r2SCAN+rVV10 gives C8H3BrO4Zn (space group P21/c, No. 14) a bulk over shear modulus of 1.77, a longitudinal sound speed of 3.26 km/s, a transverse sound speed of 1.85 km/s, a mean sound speed of 2.06 km/s, a Debye temperature of 268 K and a minimum lattice thermal conductivity of 0.74 W/(m K).

r²SCAN gives KLi2BO3 (space group Pnma) a bulk over shear modulus of 2.30, a longitudinal sound speed of 6.01 km/s, a transverse sound speed of 3.15 km/s, a mean sound speed of 3.52 km/s, a Debye temperature of 463 K and a minimum lattice thermal conductivity of 1.3 W/(m K).